DFT results

## KNa2P, slab model of the (110) surface, film thickness ~8 Å, plane indexed on the ordered lattice
PBEsol+D3(BJ) results
valence band maximum below the vacuum level: 3.10 eV

## monoclinic Ag2TeO3 (P2_1/c), (1 0 0) face, Ag2O termination above TeO, from the bulk band edges
HSE06 results
valence band maximum below the vacuum level: 5.89 eV

## monoclinic BiSb7Te12 (C2/m), (0 0 1) face, 8 Te termination above BiSb7, from the bulk band edges
r2SCAN+rVV10 results
valence band maximum below the vacuum level: 4.70 eV

## monoclinic CaMgSi2O6 (C2/c), (1 1 0) face, O termination above Ca, from the bulk band edges
r²SCAN results
valence band maximum below the vacuum level: 7.59 eV

## Ge3O4, (010) film, about 12 Å thick
HISS results
valence band maximum below the vacuum level: 6.71 eV

## tetragonal SrCaMo2O8 (I-4m2), (1 0 1) face, Ca termination above 2 O, from the bulk band edges
r²SCAN results
valence band maximum below the vacuum level: 6.75 eV

## trigonal GaAl3P3As (P3m1), (11-20) face, 3.9 Å thick
LDA results
valence band maximum below the vacuum level: 5.98 eV

## perovskite SrHfS3, (0 0 1) face, 2 S termination above S, from the bulk band edges
r²SCAN results
valence band maximum below the vacuum level: 6.16 eV

## rhombohedral BiCuP2Se6 (R-3), (0001) face
r2SCAN+rVV10 results
valence band maximum below the vacuum level: 5.99 eV

## SrGa2SeS3 (Fddd), (211) surface
r²SCAN results
valence band maximum below the vacuum level: 5.59 eV

## hexagonal Zn4InGaO7 (P6_3/mmc), (11-20) face, Zn4InGaO7 termination above Zn4InGaO7, from the bulk band edges
HSE06 results
valence band maximum below the vacuum level: 6.89 eV

## orthorhombic LiSi2N3 (Pbcn), (1 1 0) face
r²SCAN results
valence band maximum below the vacuum level: 5.48 eV

## CdGeTeO6 (P312), (11-20) surface, 5.1 Å film
PBEsol results
valence band maximum below the vacuum level: 7.59 eV

## NaScGe2O6 (C2/c), (001) surface, 5.3 Å film
PBEsol results
valence band maximum below the vacuum level: 6.15 eV

## LiZnPO4·H2O (Pna21), (010) surface, ending in LiO2H over Zn, from the bulk band edges
r²SCAN results
valence band maximum below the vacuum level: 7.44 eV

## orthorhombic InAl4P4As (Imm2), (1 0 0) face, 7.9 Å thick
MS1 results
valence band maximum below the vacuum level: 5.64 eV

## Al3AsSb2 (P63mc), (10-10) surface, 3.7 Å film
LDA results
valence band maximum below the vacuum level: 5.31 eV

## orthorhombic CaInBr3 (Cmcm), (0 1 0) face
r²SCAN results
valence band maximum below the vacuum level: 6.05 eV

## rhombohedral Ba2SrTeO6 (R-3), (0001) face, a half layer of Sr termination above Ba, from the bulk band edges
HSE06 results
valence band maximum below the vacuum level: 4.11 eV

## monoclinic Ga(SO4)F (C2/c), (0 0 1) face, a half layer of Ga termination above O, from the bulk band edges
HSE06 results
valence band maximum below the vacuum level: 10.66 eV

## tetragonal MgHg2Cd2Te5 (I-4m2), (0 0 1) face, a half layer of Hg termination above Te and Cd, from the bulk band edges
r2SCAN+rVV10 results
valence band maximum below the vacuum level: 5.18 eV

## monoclinic Ca3Zn2As4 (C2/m), (0 1 0) face, 4.1 Å thick
r²SCAN results
valence band maximum below the vacuum level: 3.88 eV

## BiTiSbO6 (P-31c), (10-10) surface, ending in half a plane of Bi2O4 over TiSb, from the bulk band edges
r²SCAN results
valence band maximum below the vacuum level: 5.88 eV

## Sr2ZrTiO6 (I4/m), (001) surface, ending in Sr2O2 over ZrTiO4, from the bulk band edges
HSE06 results
valence band maximum below the vacuum level: 4.69 eV

## triclinic Ba7Fe(BO3)6 (P-1), (1 0 0) face, B termination above O, from the bulk band edges
HSE06 results
valence band maximum below the vacuum level: 5.43 eV

## CuAu-I ordered InGaAs2, (1 1 2) face
r2SCAN+rVV10 results
valence band maximum below the vacuum level: 5.13 eV

## monoclinic LiBS2O8 (Pc), (0 0 1) face, a half layer of O termination above O, a half layer of O and S, from the bulk band edges
r²SCAN results
valence band maximum below the vacuum level: 9.97 eV

## orthorhombic MgCd3S4 (Pmn2_1), (0 1 0) face
r²SCAN results
valence band maximum below the vacuum level: 6.44 eV

## rhombohedral NaNdS2 (R-3m), (10-11) face, a half layer of Na termination above S, from the bulk band edges
r²SCAN results
remark: 4f levels left out
valence band maximum below the vacuum level: 5.40 eV

## zircon-type LuVO4 (I41/amd), (100) surface
r2SCAN+rVV10 results
valence band maximum below the vacuum level: 7.69 eV

## tetragonal Sr2Cu3O4Cl2 (I4/mmm), (0 0 1) face, a half layer of Cl termination above Sr, from the bulk band edges
r²SCAN results
valence band maximum below the vacuum level: 5.01 eV

## orthorhombic Ba3Sb4 (Fdd2), (1 3 0) face, a half layer of Sb termination above a half layer of Sb, 2.5 Ba (out of 3 Ba) and Sb, from the bulk band edges
r2SCAN+rVV10 results
valence band maximum below the vacuum level: 3.43 eV